{"compound": "Nb4Cu3O14", "space_group": "P21/c", "method": "r2SCAN meta-GGA", "mass density [g/cc]": 5.59, "cohesive energy [eV/atom]": 5.74, "density of states at the Fermi level [per eV per atom]": 0.135}
{"compound": "CdAg4P12", "space_group": "P21/c", "method": "r2SCAN meta-GGA", "mass density [g/cc]": 4.60, "formation energy ΔE_cp relative to the most competing phases [meV atom⁻¹]": 8, "cohesive energy [eV/atom]": 3.20}
{"compound": "Au3YO6", "space_group": "R-3", "method": "r2SCAN meta-GGA", "mass density [g/cc]": 9.99, "formation energy ΔE_cp relative to the most competing phases [meV atom⁻¹]": 75, "cohesive energy [eV/atom]": 4.18}
{"compound": "Nb2PdSe6", "space_group": "C2/m", "method": "r2SCAN+rVV10", "mass density [g/cc]": 6.365, "average nearest-neighbor distance [angstrom]": 2.528, "lattice constant a [angstrom]": 12.60, "unit-cell parameter b [angstrom]": 3.386, "length of lattice vector c [angstrom]": 10.47, "β angle of the conventional unit cell [°]": 116.5}
{"compound": "LuLaO3", "space_group": "Pnma", "method": "r2SCAN meta-GGA", "mass density [g/cc]": 8.21, "formation energy ΔE_cp relative to the most competing phases [meV atom⁻¹]": -12, "cohesive energy [eV/atom]": 7.14}
{"compound": "Cd3SiO5", "space_group": "P4/nmm", "method": "r2SCAN meta-GGA", "mass density [g/cc]": 6.35, "formation energy ΔE_cp relative to the most competing phases [meV atom⁻¹]": 1, "cohesive energy [eV/atom]": 4.34}
{"compound": "ReV7Ta7BiO40", "space_group": "Cm", "method": "r2SCANh", "mass density [g/cc]": 4.83}
{"compound": "CrMnZnTe3", "space_group": "Pm", "method": "r2SCAN+rVV10", "mass density [g/cc]": 6.06, "formation energy ΔE_cp relative to the most competing phases [meV atom⁻¹]": 110, "cohesive energy [eV/atom]": 3.12, "density of states at the Fermi level [per eV per atom]": 0.31}